La2Pt4As3P in P-4m2; r2SCAN; formation enthalpy -1.05 eV/atom
AgInTeS in No. 24; r2SCAN+rVV10; formation enthalpy -0.41 eV/atom
rhenium monosilicide in No. 198; BEEF-vdW; formation enthalpy -0.27 eV/atom; vs measured: formation enthalpy = -10.2 kcal/mol (cubic)
In2B2AsBi3 in No. 5; PBEsol; formation enthalpy 0.40 eV/atom